Computed values

r2SCAN gives Ni8Ge2P (space group Immm) a cell volume (Z = 2) of 247.7 Å³. r2SCAN+U gives Na2CuP2O7 (space group C2/c) a cell volume of 609.6 Å³ and a number of atoms in the cell of 48. MACE-MPA-0 (machine-learned potential) predicts that trirutile NiTa2O6 has a cell volume (Z = 2) of 210.5 Å³ and a volume per atom of 11.70 Å³. HSEsol gives In2AlAs3 (space group I-4m2) a cell volume of 309.5 Å³, a number of formula units Z of 2 and a volume per atom of 25.79 Å³. MACE-MPA-0 (machine-learned potential) gives RbO2I (space group Cmcm) (remark: doubtful: it relaxed to a cell whose proportions differ from the given one's by over 8%) a cell volume of 370.7 Å³ and a number of atoms in the cell of 16. r2SCAN predicts that LiLa2LuSi2O8F2 (space group P-1) has a cell volume of 207.8 Å³ and a number of formula units Z of 1. r2SCAN+rVV10 gives Ga2SiTe5 (space group P-3m1) a cell volume of 238.2 Å³ and a number of formula units Z of 1. PBE predicts that silver zinc oxide (Ag2ZnO2) (space group P2_1/c) has a cell volume of 300.6 Å³, a number of formula units Z of 4 and a volume per atom of 15.03 Å³. PBEsol gives iron lead oxide (Fe2PbO4) (space group Fd-3m) (remark: not the ground state) a cell volume of 704.8 Å³ and a number of atoms in the cell of 56. r2SCAN+rVV10 gives the Mg-Pb-Bi compound Mg2PbBi2 (space group P-3m1) a cell volume (Z = 1) of 153.7 Å³. PET-OMat-S (machine-learned potential) gives lead magnesium sulfide (PbMg2S3) (space group P3m1) a cell volume of 160.9 Å³, a number of formula units Z of 1 and a volume per atom of 26.81 Å³. SevenNet-0 (machine-learned potential) predicts that Gd2O3 (space group C2/m) has a cell volume of 144.6 Å³ and a number of atoms in the cell of 10.